{"formula": "Ge2SbS3", "sg": "P21/m", "case": "at 600 K", "xc": "r²SCAN+rVV10", "50% quantile of the κ_L-weighted phonon frequency distribution for a 100 nm grain size [1/cm]": 57, "90% quantile of the κ_L-weighted phonon frequency distribution for a 100 nm grain size [1/cm]": 130}
{"formula": "trigonal O14Rb3V5", "sg": "No. 157", "case": "at 300 kelvin", "xc": "DFT-r2SCAN", "90% quantile of the κ_L-weighted phonon frequency distribution for a 100 nm grain size [1/cm]": 671}
{"formula": "Ca2PtO4", "sg": "Pbam", "case": "at 300 K", "xc": "DFT-r2SCAN", "50% quantile of the κ_L-weighted phonon frequency distribution for a 100 nm grain size [1/cm]": 122, "90% quantile of the κ_L-weighted phonon frequency distribution for a 100 nm grain size [1/cm]": 301}
{"formula": "monoclinic CsFO7P2Si", "sg": "No. 4", "case": "at 300 kelvin", "xc": "DFT-r2SCAN", "50% quantile of the κ_L-weighted phonon frequency distribution for a 100 nm grain size [1/cm]": 121, "90% quantile of the κ_L-weighted phonon frequency distribution for a 100 nm grain size [1/cm]": 437}
{"formula": "trigonal AgIrO6Te", "sg": "No. 163", "case": "at 600 kelvin", "xc": "DFT-r2SCAN", "50% quantile of the κ_L-weighted phonon frequency distribution for a 100 nm grain size [1/cm]": 58, "90% quantile of the κ_L-weighted phonon frequency distribution for a 100 nm grain size [1/cm]": 167}
{"formula": "rhombohedral Cl6HfNa2", "sg": "No. 148", "case": "at 300 kelvin", "xc": "r²SCAN+rVV10", "50% quantile of the κ_L-weighted phonon frequency distribution for a 100 nm grain size [1/cm]": 37, "90% quantile of the κ_L-weighted phonon frequency distribution for a 100 nm grain size [1/cm]": 155}
{"formula": "cubic FeH6Sr2", "sg": "No. 225", "case": "at 300 kelvin", "xc": "DFT-r2SCAN", "50% quantile of the κ_L-weighted phonon frequency distribution for a 100 nm grain size [1/cm]": 100, "90% quantile of the κ_L-weighted phonon frequency distribution for a 100 nm grain size [1/cm]": 158}
{"formula": "monoclinic CaO6Si2V", "sg": "No. 15", "case": "at 300 kelvin", "xc": "r²SCAN+U", "50% quantile of the κ_L-weighted phonon frequency distribution for a 100 nm grain size [1/cm]": 126, "90% quantile of the κ_L-weighted phonon frequency distribution for a 100 nm grain size [1/cm]": 315}
{"formula": "laffittite (AgAsHgS3)", "case": "at 300 kelvin", "xc": "DFT-r2SCAN", "50% quantile of the κ_L-weighted phonon frequency distribution for a 100 nm grain size [1/cm]": 22, "90% quantile of the κ_L-weighted phonon frequency distribution for a 100 nm grain size [1/cm]": 122}
{"formula": "Nowotny–Juza LiNZn", "case": "at 600 kelvin", "xc": "DFT-r2SCAN", "50% quantile of the κ_L-weighted phonon frequency distribution for a 100 nm grain size [1/cm]": 132, "90% quantile of the κ_L-weighted phonon frequency distribution for a 100 nm grain size [1/cm]": 407}
{"formula": "elpasolite Cs2NaScF6", "sg": "Fm-3m", "case": "at 300 K", "xc": "DFT-r2SCAN", "50% quantile of the κ_L-weighted phonon frequency distribution for a 100 nm grain size [1/cm]": 44, "90% quantile of the κ_L-weighted phonon frequency distribution for a 100 nm grain size [1/cm]": 241}
{"formula": "Sc2IrO6", "sg": "P42/mnm", "case": "at 600 K", "xc": "DFT-r2SCAN", "50% quantile of the κ_L-weighted phonon frequency distribution for a 100 nm grain size [1/cm]": 86, "90% quantile of the κ_L-weighted phonon frequency distribution for a 100 nm grain size [1/cm]": 238}
{"formula": "rhombohedral BiSiTe3", "sg": "No. 148", "case": "at 600 kelvin", "xc": "r²SCAN+rVV10", "50% quantile of the κ_L-weighted phonon frequency distribution for a 100 nm grain size [1/cm]": 28, "90% quantile of the κ_L-weighted phonon frequency distribution for a 100 nm grain size [1/cm]": 68}
{"formula": "Y3CuSiS7", "sg": "P63", "case": "at 600 K", "xc": "DFT-r2SCAN", "50% quantile of the κ_L-weighted phonon frequency distribution for a 100 nm grain size [1/cm]": 51, "90% quantile of the κ_L-weighted phonon frequency distribution for a 100 nm grain size [1/cm]": 129}
{"formula": "MnFeSiO4", "sg": "Pnma", "case": "at 600 K", "xc": "r²SCAN+U", "50% quantile of the κ_L-weighted phonon frequency distribution for a 100 nm grain size [1/cm]": 84, "90% quantile of the κ_L-weighted phonon frequency distribution for a 100 nm grain size [1/cm]": 411}
{"formula": "tetragonal BaLi2S4Si", "sg": "No. 121", "case": "at 300 kelvin", "xc": "DFT-r2SCAN", "50% quantile of the κ_L-weighted phonon frequency distribution for a 100 nm grain size [1/cm]": 60, "90% quantile of the κ_L-weighted phonon frequency distribution for a 100 nm grain size [1/cm]": 188}
{"formula": "VO2", "sg": "I4/m", "case": "at 600 K", "xc": "r²SCAN+U", "50% quantile of the κ_L-weighted phonon frequency distribution for a 100 nm grain size [1/cm]": 101, "90% quantile of the κ_L-weighted phonon frequency distribution for a 100 nm grain size [1/cm]": 284}
{"formula": "BaSrAgBi", "sg": "F-43m", "case": "at 300 K", "xc": "r²SCAN+rVV10", "50% quantile of the κ_L-weighted phonon frequency distribution for a 100 nm grain size [1/cm]": 41, "90% quantile of the κ_L-weighted phonon frequency distribution for a 100 nm grain size [1/cm]": 90}
{"formula": "rhombohedral GaTe", "sg": "No. 166", "case": "at 300 kelvin", "xc": "r²SCAN+rVV10", "50% quantile of the κ_L-weighted phonon frequency distribution for a 100 nm grain size [1/cm]": 52, "90% quantile of the κ_L-weighted phonon frequency distribution for a 100 nm grain size [1/cm]": 85}
{"formula": "Y5ScN6", "sg": "C2/m", "case": "at 600 K", "xc": "DFT-r2SCAN", "50% quantile of the κ_L-weighted phonon frequency distribution for a 100 nm grain size [1/cm]": 108, "90% quantile of the κ_L-weighted phonon frequency distribution for a 100 nm grain size [1/cm]": 362}
{"formula": "rhombohedral Ca7Ir2NiO12", "sg": "No. 155", "case": "at 300 kelvin", "xc": "r²SCAN+U", "50% quantile of the κ_L-weighted phonon frequency distribution for a 100 nm grain size [1/cm]": 60, "90% quantile of the κ_L-weighted phonon frequency distribution for a 100 nm grain size [1/cm]": 264}
{"formula": "Cr2S3", "sg": "P-31c", "case": "at 300 K", "xc": "DFT-r2SCAN", "50% quantile of the κ_L-weighted phonon frequency distribution for a 100 nm grain size [1/cm]": 92, "90% quantile of the κ_L-weighted phonon frequency distribution for a 100 nm grain size [1/cm]": 175}
{"formula": "cubic AlBa2O6Sb", "sg": "No. 225", "case": "at 600 kelvin", "xc": "DFT-r2SCAN", "50% quantile of the κ_L-weighted phonon frequency distribution for a 100 nm grain size [1/cm]": 97, "90% quantile of the κ_L-weighted phonon frequency distribution for a 100 nm grain size [1/cm]": 359}
{"formula": "orthorhombic Co2F2O3Te", "sg": "No. 62", "case": "at 600 kelvin", "xc": "r²SCAN+U", "50% quantile of the κ_L-weighted phonon frequency distribution for a 100 nm grain size [1/cm]": 62, "90% quantile of the κ_L-weighted phonon frequency distribution for a 100 nm grain size [1/cm]": 250}